full-Heusler Fe2TiSn by r2SCAN meta-GGA -> maximum local moment m_max 2.19 μ_B, magnetisation μ0M 0.00 T, modulus of the electron spin polarization P(EF) 0.0 %
LuScNi2P2 (P-3m1) by r2SCAN meta-GGA -> density 7.23 g/cm3, crystal binding energy relative to isolated atoms 5.34 eV per atom, N(EF) 0.45 per eV per atom
rocksalt lanthanum monosulfide (Fm-3m) by r2SCAN meta-GGA -> electron-phonon coupling strength λ 0.428, electron MFP at 300 K 6.471 nm
Li3PdH3 (P4/mmm) by r2SCAN meta-GGA -> volume 9.4 Å^3/atom